Sr2MgAs2 (Ibam, no. 72) | r2SCAN+rVV10 | electron band mass 0.46 m₀
C2H3N3S (P21/c) | r2SCAN+rVV10 | electron band mass 4.90 m₀
zinc blende MgTe, under uniaxial strain of +2% in the [001] direction, other dimensions fixed | PBEsol+D3(BJ)-ATM | lowest q = 0 optical phonon frequency ν_opt (minus sign if imaginary) 241.7 1/cm | ε∞ (isotropic average) 5.611 | zero-frequency electronic refractive index (directional average) 2.369 | extraordinary minus ordinary refractive index 0.007
Pd4B (I4_1/amd, no. 141) | DFT-r2SCAN | B quadrupolar coupling constant CQ (absolute value) 0.918 MHz | highest pure quadrupole resonance frequency of boron 0.459 MHz
ZrNb3C3 (R3m, no. 160) | r2SCAN+SOC | formation energy per atom -0.66 eV atom⁻¹
LaMg4Ga2 (P4_2/mnm, no. 136) | DFT-r2SCAN | La 5d partial density of states at the Fermi level per eV per La atom 1.21 | La 4f partial density of states at the Fermi level per eV per La atom 0.10 | Ga 4s partial density of states at the Fermi level per eV per Ga atom 0.041 | Ga 4p partial density of states at the Fermi level per eV per Ga atom 0.65
LaPO4 (Pnma, no. 62) | DFT-r2SCAN | calculated E_gap 5.08 eV; vs expt.: LaPO4 (P21/c): band gap = 8.7 eV
Hf8Zr3 (R-3m) | DFT-r2SCAN | density of states at the Fermi energy 1.37 per eV per atom
high-temperature clinoenstatite (MgSiO3), H(i) | DD-RSH-CAM | transition level (+/−) above Ev 6.44 eV | transition level (+/−) below Ec 2.64 eV
Ba3Zn2Ga (C2/c, no. 15) | DFT-r2SCAN | volume per atom 34.5 A^3/atom
MnPd5 (Amm2, no. 38), [100] axis strained uniaxially by -1.5% | DFT-r2SCAN | volume per atom 14.9 A^3/atom
Sc3Ru2PtGa3 (P-62m, no. 189) | DFT-r2SCAN | (ρλ)_max (worst transport axis) 26.1 ×10⁻¹⁶ Ω m²
BeCdHgTe3 (P3m1, no. 156) | DFT-r2SCAN | formation energy per atom -0.32 eV atom⁻¹
Pd5InTe (P4/mmm, no. 123) | DFT-r2SCAN | unscreened plasma energy of the conduction electrons 3.52 eV | minimum Drude plasma frequency over polarization directions 3.43 eV | quasi-static Q_LSPR (−ε1/ε2) at 633 nm 0.55 | αs (opaque sample) 36 % | visible light transmittance of a 10 nm film 24 % | energy width ΔE of the hyperbolic window 0.00 eV
CaPtBi (F-43m, no. 216) | r2SCAN+rVV10 (remark: metallic, and in good metals electrons carry most of the heat) | bulk/shear modulus ratio 2.58 | vl 3.44 km/s | sound velocity vT (shear mode) 1.74 km/s | mean sound speed 1.95 km/s | Debye temperature TD 198 K | κph,min 0.45 W/m·K
monoclinic BiO2(11-1)/tetragonal CaO2(001) interface | r2SCAN+rVV10 | ideal work of separation (W_sep) 0.561 J/m2 | shortest nearest-neighbour distance across the interface 2.31 angstrom | interfacial dipole energy -0.401 eV
Y3Ni2Au (P4/mmm, no. 123), lattice parameters set to Y3Ni2Cu values | DFT-r2SCAN | ⟨dNN⟩ 2.923 angstrom | ⟨d⟩ from the Au site to its 8 NNs 3.036 angstrom
hydrohalite (NaCl·2H2O), electrons in the conduction band | r2SCAN with spin–orbit coupling | Seebeck coefficient S at T = 900 K and doping concentration 1e+18 cm⁻³ -543 μV/K | Seebeck coefficient S at T = 900 K and doping concentration 1e+19 cm⁻³ -346 μV/K | Seebeck coefficient S at T = 900 K and doping concentration 1e+20 cm⁻³ -163 μV/K
ZrZn2Ge (P4/mmm) | DFT-PBEsol | volume per atom 16.1 A^3/atom
AlCr5S8 (F-43m, no. 216), at 600 kelvin | DFT-r2SCAN | heat-carrier mean free path (median) 75 nm | thermal-conductivity-weighted median phonon group velocity 3.3 km/s | median relaxation time of heat-carrying phonons 17 ps
hexagonal AlN(11-20)/orthorhombic Ta3N5(110) | r2SCAN+rVV10 with HSE06 band edges | valence-band edge of AlN above that of Ta3N5 -0.572 eV | conduction-band edge of AlN above that of Ta3N5 2.84 eV
HgNO2 (P21/c), at 1.5 GPa | rVV10 | volume per atom 15.8 A^3/atom
2H-MoSe2, at 300 kelvin | r2SCAN+rVV10 | median heat-carrier speed in the most thermally conductive direction 2.6 km/s | median phonon lifetime (heat-carrying modes, κ_max direction) 28 ps
NaScBi2O6 (R3, no. 146) | DFT-PBEsol | a 5.614 angstrom | lattice parameter c 15.44 angstrom | density ρ 6.877 g/cm³ | ⟨dNN⟩ 2.138 angstrom
Y6Ag5Ge (Cmmm, no. 65) | DFT-r2SCAN | reflectance at 450 nm 38 % | reflectance at 550 nm 44 % | reflectance at 633 nm 49 % | reflectance at 650 nm 49 %
K2S3 (Cmc2_1, no. 36) | r2SCAN and r2SCAN+rVV10 | static dielectric constant ε0 6.6
Sc4Se3S2 (C2/m, no. 12) | DFT-r2SCAN | stiffness matrix element C44 43.1 GPa | stiffness matrix element C55 39.4 GPa | stiffness matrix element C66 59.4 GPa | stiffness matrix element C15 0.4 GPa | stiffness matrix element C25 -7.1 GPa | stiffness matrix element C35 17.6 GPa
tetragonal Ta5Si3(110)/cubic Cu(110) interface | r2SCAN+rVV10 | ideal work of separation (W_sep) 4.29 J/m2 | shortest nearest-neighbour distance across the interface 2.32 angstrom | Φ(Ta5Si3) − Φ(Cu) -0.434 eV
Fr2Si4O9 (P-1, no. 2), temperature: 300 | Boltzmann equation in PET-MAD, on a structure that the potential relaxed and DFT didn't | wave-like tunneling fraction of κL at 300 K from the Boltzmann transport equation with a machine learning potential 45.54 % | four-phonon scattering fraction for heat-carrying phonons at 300 K (BTE, MLIP) 15.9 % | phonon MFP at 50% of cumulative κL at 300 K from the Boltzmann transport equation with an MLIP 1.2 nm | a-axis lattice thermal conductivity at 300 K (BTE, machine-learned potential) 0.93 W/m·K | κph,b (300 K, MLIP + BTE) 0.98 W/m·K | lattice thermal conductivity κL in the c direction at 300 K from the phonon BTE with a machine learning interatomic potential 0.40 W/m·K
Ga4SiSe7 (Pc) | r2SCAN+rVV10 shifted to the HSE06 gap | calculated energy difference ΔE (absorption onset minus band gap) 0.27 eV | direct absorption edge (α = 10 μm⁻¹) 3.08 eV | absorption coefficient at 589 nm from direct transitions 0.00 per μm | η_max of an ideal 0.5 μm thick solar cell (direct transitions only) 10.9 %
Na3FeTe2O9 (C2/m, no. 12) | r2SCAN+U | hull distance 99 meV atom⁻¹ | density ρ 5.02 g/cm³ | formation energy with SOC -1.494 eV atom⁻¹
Ta2NbAsP2 (Amm2) | PBEsol+DMFT | largest persistent d-electron local moment in the paramagnet 0.000 μ_B | maximum short-time (τ = 0) d-shell moment 1.717 μ_B | quasiparticle mass enhancement 1.031